Calculated properties

| Compound | Method | Net moment [μB per formula unit] |
|---|---|---|
| chalcopyrite BeGeN₂ | r2SCAN+rVV10 | 0.00 |